DFT results

Formula	Symmetry	Method	Remark	Result
Al5As3S3	I2_12_12_1	r2SCAN+rVV10	-	conventional cell volume (Z = 4) 982.1 Å³; volume per atom 22.32 Å³
D019 MoCo3	P63/mmc	r²SCAN	doubtful	conventional cell volume 90.76 Å³; number of formula units Z 2
KV2O4(IO3)3	Ima2	B3LYP	-	conventional cell volume 1260 Å³; number of atoms in the cell 76
Tl2BaF4	I4/mmm	r²SCAN	-	conventional cell volume 303.2 Å³; number of atoms in the cell 14
GaAlSe3	Cmc21	rev-vdW-DF2	-	conventional cell volume 462.9 Å³; number of formula units Z 4
In5Te	Cmmm	r²SCAN	-	conventional cell volume (12 atoms) 340.3 Å³
In3GaP4	Cm	PBE	-	conventional cell volume 399.8 Å³; number of formula units Z 2; volume per atom 24.99 Å³
LaSbTe	P4/nmm	r2SCAN+rVV10	-	conventional cell volume 186.4 Å³; number of formula units Z 2; volume per atom 31.06 Å³
Sc2Hf3N4	P-3m1	PBEsol	-	conventional cell volume (9 atoms) 112.8 Å³; volume per atom 12.53 Å³
anti-CdCl2-type diyttrium carbide	-	LAK	-	conventional cell volume (hexagonal axes, Z = 3) 213.3 Å³
Ga6B	C2/m	r²SCAN	-	conventional cell volume (Z = 8) 1036 Å³
CaMg2Cd3	P4/mmm	HSE06	-	conventional cell volume (Z = 1) 142.1 Å³
Be2CuAlTe4	I-42m	PET-OMat-S (machine-learned potential)	-	conventional cell volume (16 atoms) 405.0 Å³; volume per atom 25.31 Å³
Ba2AlSi	P2_1/m	r²SCAN	-	conventional cell volume (8 atoms) 278.8 Å³
Ga2C	P6_3/mmc	SevenNet-0 (machine-learned potential)	-	conventional cell volume 85.32 Å³; number of atoms in the cell 6; volume per atom 14.22 Å³
Ti3Fe2Ag	P4/mmm	EAM (force field)	-	conventional cell volume (Z = 1) 92.54 Å³
Hf2V2C3	R-3m	r²SCAN	-	conventional cell volume (hexagonal axes, 21 atoms) 250.3 Å³
Gd2Pt	Pnma	r²SCAN	-	conventional cell volume 308.6 Å³; number of formula units Z 4; volume per atom 25.72 Å³
MgMn2Zn	F-43m	r²SCAN	-	conventional cell volume 246.1 Å³; number of formula units Z 4
ZrNbZn6	P4/mmm	optB88-vdW	-	conventional cell volume (Z = 1) 124.4 Å³; volume per atom 15.55 Å³
hafnium silicate (HfSiO4)	Cmmm	PET-OMAD-S (machine-learned potential)	-	conventional cell volume 121.2 Å³; number of formula units Z 2; volume per atom 10.10 Å³
silver oxide (Ag2O)	Fm-3m	r2SCAN+rVV10	-	conventional cell volume 183.0 Å³; number of formula units Z 4
Cr3Si4	I4/mmm	r2SCAN+rVV10	-	conventional cell volume 161.5 Å³; number of formula units Z 2
PbVNO2	P4/mmm	r²SCAN	-	conventional cell volume 57.89 Å³; number of formula units Z 1